Simulation summary

PET-OMat-S (machine-learned potential) run on As1 Hf2 Nb1 in P4/mmm finished: unit cell volume = 76.56 Å³, number of atoms in the cell = 4
r2SCAN+rVV10 run on Ac1 Be2 F7 in R-3 finished: cell volume V (hexagonal axes, 30 atoms) = 345.3 Å³
optB88-vdW run on carbon dioxide (CO2) in C2/c finished: unit cell volume (24 atoms) = 187.7 Å³, volume per atom = 7.822 Å³
hybrid DFT (HSE06) run on C49 zirconium disilicide finished: unit cell volume = 198.5 Å³, number of atoms in the cell = 12
SOGGA run on AgPbP in R3m finished: unit cell volume (hexagonal axes, Z = 3) = 254.2 Å³, volume per atom = 28.25 Å³
r2SCAN+rVV10 run on D022 NbNi3 finished: unit-cell volume (Z = 2) = 95.55 Å³
PET-MAD-S 1.6 (machine-learned potential) run on zinc-blende CaAs finished: cell volume (Z = 4) = 298.5 Å³, volume per atom = 37.32 Å³
hybrid DFT (HSE06) run on Al2 Ga1 In1 P3 Sb1 in Cm finished: volume of the unit cell = 377.8 Å³, number of formula units Z = 2
r2SCAN+rVV10 run on Cl4 Ge2 H2 in P2_1/c finished: conventional cell volume = 366.9 Å³, number of atoms in the cell = 16, volume per atom = 22.93 Å³
SCAN run on Cu3 S2 in R32 finished: unit cell volume (hexagonal axes, 15 atoms) = 225.2 Å³, volume per atom = 15.02 Å³
DFT-PBEsol run on Hg1 Te4 Zn3 in Cm finished: unit cell volume = 470.7 Å³, number of formula units Z = 2
PET-MAD-S 1.6 (machine-learned potential) run on As4 Ba3 In2 in C2/m finished: unit cell volume = 570.2 Å³, number of formula units Z = 2
r2SCAN+rVV10 run on 3R-MoS2 in R3m finished: unit cell volume (hexagonal axes) = 162.1 Å³, number of atoms in the cell = 9, volume per atom = 18.01 Å³
DFT (r2SCAN) run on Cd2 Ge1 P4 Sn1 in I-4 finished: unit-cell volume (16 atoms) = 383.5 Å³, volume per atom = 23.97 Å³
DFT-PBE run on 4H-barium manganite (remark: not the ground state) finished: cell volume (20 atoms) = 263.7 Å³
DFT-PBEsol run on hexaindium heptasulfide (In6S7) in P2_1/m finished: unit cell volume (Z = 2) = 586.8 Å³
DFT (r2SCAN) run on H1 Ti8 in P-3m1 finished: conventional cell volume (9 atoms) = 140.0 Å³
DFT (r2SCAN) run on Fe4 Hf1 Ta1 in F-43m finished: conventional cell volume (Z = 4) = 333.8 Å³
DFT (r2SCAN) run on Be1 Mg1 O2 in I-42d finished: unit-cell volume (Z = 4) = 144.5 Å³
MACE-MPA-0 (machine-learned potential) run on Mg3N2 in P-3m1 finished: volume of the unit cell = 57.85 Å³, number of atoms in the cell = 5
optPBE-vdW run on Cu1 Sn1 in P2_1/m finished: cell volume = 77.13 Å³, number of formula units Z = 2, volume per atom = 19.28 Å³
r2SCAN+U run on Mg7MnV6O14 in R-3 finished: cell volume V (hexagonal axes) = 817.3 Å³, number of atoms in the cell = 84, volume per atom = 9.730 Å³
r2SCAN+rVV10 run on Cs2 Se2 Zn1 in Ibam finished: unit cell volume = 698.2 Å³, number of formula units Z = 4, volume per atom = 34.91 Å³
r2SCAN+rVV10 run on wolframite-type MgWO4 in P2/c finished: unit-cell volume (12 atoms) = 129.8 Å³
SevenNet-0 (machine-learned potential) run on Y8O3N in C222 finished: unit-cell volume = 486.2 Å³, number of formula units Z = 2, volume per atom = 20.26 Å³
B3LYP run on Al2 Li3 in R-3m finished: conventional cell volume (hexagonal axes) = 244.8 Å³, number of atoms in the cell = 15
r2SCAN+U+rVV10 run on copper(II) tetrachloroaluminate (CuAl2Cl8) in P2_1/c finished: unit cell volume (22 atoms) = 556.6 Å³
PET-MAD-S 1.6 (machine-learned potential) run on Al4 As2 In1 P3 in Imm2 finished: unit cell volume (20 atoms) = 448.7 Å³
PET-OMAD-S (machine-learned potential) run on MoSb in P-6m2 finished: unit cell volume = 38.18 Å³, number of atoms in the cell = 2, volume per atom = 19.09 Å³
optB86b-vdW run on lithium superoxide (LiO2) in I4/mmm finished: conventional cell volume (6 atoms) = 61.14 Å³, volume per atom = 10.19 Å³
r2SCAN+U run on KFeO2 in Pbca finished: cell volume (64 atoms) = 1000 Å³
DFT-PBEsol run on As1 B4 Sb3 in Amm2 finished: volume of the unit cell = 267.7 Å³, number of formula units Z = 2